First-principles data

Q: What does r2SCAN give for tetragonal Fe₃Ge (I4/mmm)?
A: The E_hull is 48 meV per atom, the cohesive energy is 4.50 eV per atom, the density of states at the Fermi energy is 0.57 per eV per atom, the γ_band is 5.36 mJ/(mol K²) and the crystal density is 8.18 g/cm^3.

Task: estimate the r2SCAN result for La2Mg6Sn3 (P-62m).
Answer: E_hull 25 meV per atom, cohesive energy 2.99 eV per atom, density of states at the Fermi energy 0.17 per eV per atom, γ_band 4.4 mJ/(mol K²), crystal density 4.45 g/cm^3 and formation energy with SOC -0.457 eV per atom

Q: What does r2SCAN give for tetragonal In₃Au₄Ba (P4/mmm)?
A: The E_hull is 97 meV per atom, the cohesive energy is 3.30 eV per atom, the density of states at the Fermi energy is 0.36 per eV per atom, the γ_band is 6.80 mJ/(mol K²), the crystal density is 10.39 g/cm^3 and the formation energy with SOC is -0.423 eV per atom.

Experiment gives Ru2P (Pnma) a density of 9.855 g/cm³ (x-ray).
Q: What does r2SCAN give for orthorhombic Ru₂P (Pnma)?
A: The E_hull is 21 meV per atom, the cohesive energy is 5.77 eV per atom, the density of states at the Fermi energy is 0.67 per eV per atom, the γ_band is 4.77 mJ/(mol K²) and the crystal density is 9.82 g/cm^3.

Task: estimate the r2SCAN result for tetragonal Ga₄Ir₅Sc (P4/mmm).
Answer: E_hull 39 meV per atom, cohesive energy 5.69 eV per atom, density of states at the Fermi energy 0.25 per eV per atom, γ_band 5.8 mJ/(mol K²), crystal density 14.8 g/cm^3 and formation energy with SOC -0.564 eV per atom

Task: estimate the r²SCAN+rVV10 result for monoclinic ZrScTe₃ (C2/m).
Answer: E_hull 76 meV per atom, cohesive energy 4.73 eV per atom, density of states at the Fermi energy 0.49 per eV per atom, γ_band 5.85 mJ/(mol K²), crystal density 6.00 g/cm^3 and formation energy with SOC -1.176 eV per atom

Q: What does r²SCAN+rVV10 give for monoclinic InYbI₄ (P2/m)?
A: The E_hull is 24 meV per atom, the cohesive energy is 2.93 eV per atom, the density of states at the Fermi energy is 1.22 per eV per atom, the γ_band is 17.22 mJ/(mol K²), the crystal density is 5.52 g/cm^3 and the formation energy with SOC is -1.137 eV per atom.

Task: estimate the r2SCAN result for orthorhombic CuPt₅Ni₆ (Immm).
Answer: E_hull 27 meV per atom, cohesive energy 5.12 eV per atom, density of states at the Fermi energy 1.13 per eV per atom, γ_band 32.0 mJ/(mol K²), crystal density 15.04 g/cm^3 and formation energy with SOC -0.094 eV per atom

Q: What does r2SCAN give for orthorhombic CrTiSb (Pnma)?
A: The E_hull is 115 meV per atom, the cohesive energy is 3.83 eV per atom, the density of states at the Fermi energy is 0.28 per eV per atom, the γ_band is 1.98 mJ/(mol K²), the crystal density is 6.71 g/cm^3 and the formation energy with SOC is -0.261 eV per atom.

Q: What does r2SCAN give for Ce2Ni3CuSi4 (P-4m2)?
A: The E_hull is 3 meV per atom, the cohesive energy is 5.22 eV per atom, the density of states at the Fermi energy is 0.60 per eV per atom, the γ_band is 14.1 mJ/(mol K²) and the crystal density is 6.80 g/cm^3.

Task: estimate the r2SCAN result for tetragonal Ga₃ZnPt₁₂ (P4/mmm).
Answer: E_hull 19 meV per atom, cohesive energy 5.32 eV per atom, density of states at the Fermi energy 0.75 per eV per atom, γ_band 28.3 mJ/(mol K²), crystal density 18.23 g/cm^3 and formation energy with SOC -0.403 eV per atom

Task: estimate the r2SCAN result for monoclinic Al₂CuZr₂ (C2/m).
Answer: E_hull 48 meV per atom, cohesive energy 4.95 eV per atom, density of states at the Fermi energy 0.46 per eV per atom, γ_band 5.35 mJ/(mol K²) and crystal density 5.52 g/cm^3

Q: What does r2SCAN give for antiperovskite AlSc₃N?
A: The E_hull is 0.0 meV per atom, the cohesive energy is 5.29 eV per atom, the density of states at the Fermi energy is 0.48 per eV per atom, the γ_band is 5.70 mJ/(mol K²) and the crystal density is 3.42 g/cm^3.

Q: What does r2SCAN give for Ce8Re13B12 (R-3m)?
A: The E_hull is 0.0 meV per atom, the cohesive energy is 6.61 eV per atom, the density of states at the Fermi energy is 0.86 per eV per atom, the γ_band is 67.0 mJ/(mol K²), the crystal density is 12.9 g/cm^3 and the formation energy with SOC is -0.413 eV per atom.

Q: What does r2SCAN give for CaY2MgAu4 (R-3m)?
A: The E_hull is 29 meV per atom, the cohesive energy is 4.05 eV per atom, the density of states at the Fermi energy is 0.51 per eV per atom, the γ_band is 9.60 mJ/(mol K²), the crystal density is 9.84 g/cm^3 and the formation energy with SOC is -0.853 eV per atom.

Q: What does r2SCAN give for monoclinic IrNi₂Co (Cm)?
A: The E_hull is 48 meV per atom, the cohesive energy is 5.26 eV per atom, the density of states at the Fermi energy is 1.07 per eV per atom, the γ_band is 10.04 mJ/(mol K²), the crystal density is 13.04 g/cm^3 and the formation energy with SOC is 0.017 eV per atom.

Task: estimate the r²SCAN+rVV10 result for orthorhombic La₄As₂TeS (Imma).
Answer: E_hull 33 meV per atom, cohesive energy 5.59 eV per atom, density of states at the Fermi energy 0.38 per eV per atom, γ_band 7.28 mJ/(mol K²), crystal density 6.09 g/cm^3 and formation energy with SOC -2.008 eV per atom

Q: What does r2SCAN give for Nb4AuAlC2 (P-6m2)?
A: The E_hull is 24 meV per atom, the cohesive energy is 6.53 eV per atom, the density of states at the Fermi energy is 0.37 per eV per atom, the γ_band is 6.88 mJ/(mol K²), the crystal density is 8.69 g/cm^3 and the formation energy with SOC is -0.543 eV per atom.

Q: What does r2SCAN give for rhombohedral Cu₃Pt₄ (R3)?
A: The E_hull is 38 meV per atom, the cohesive energy is 5.05 eV per atom, the density of states at the Fermi energy is 0.83 per eV per atom, the γ_band is 13.65 mJ/(mol K²), the crystal density is 16.65 g/cm^3 and the formation energy with SOC is -0.125 eV per atom.

Q: What does r2SCAN give for LaNi4Ge (Cmmm)?
A: The E_hull is 0.0 meV per atom, the cohesive energy is 4.82 eV per atom, the density of states at the Fermi energy is 0.71 per eV per atom, the γ_band is 10.08 mJ/(mol K²) and the crystal density is 8.50 g/cm^3.

Q: What does r2SCAN give for Mn5B2As (I4/mcm)?
A: The E_hull is 79 meV per atom, the cohesive energy is 4.22 eV per atom, the density of states at the Fermi energy is 0.61 per eV per atom, the γ_band is 11.44 mJ/(mol K²) and the crystal density is 7.24 g/cm^3.

Q: What does r²SCAN+rVV10 give for orthorhombic BiAs₃ (Pmm2)?
A: The E_hull is 78 meV per atom, the cohesive energy is 2.88 eV per atom, the density of states at the Fermi energy is 0.09 per eV per atom, the γ_band is 0.80 mJ/(mol K²), the crystal density is 7.14 g/cm^3 and the formation energy with SOC is 0.087 eV per atom.

Task: estimate the r2SCAN result for tetragonal In₂AgRh (P4/mmm).
Answer: E_hull 114 meV per atom, cohesive energy 3.49 eV per atom, density of states at the Fermi energy 0.52 per eV per atom, γ_band 4.92 mJ/(mol K²) and crystal density 10.06 g/cm^3

Q: What does r2SCAN give for tetragonal V₂ZrB₂ (I4/mmm)?
A: The E_hull is 61 meV per atom, the cohesive energy is 6.17 eV per atom, the density of states at the Fermi energy is 0.42 per eV per atom, the γ_band is 4.95 mJ/(mol K²) and the crystal density is 6.13 g/cm^3.